Simulation summary

When W2O2I7Br in P1 is calculated with HISS+SOC (remark: doubtful: it includes the strain energy of another functional's geometry), the energy of mixing from WOBr4 and WOI4 in the I4 structure is 0.551 meV/atom.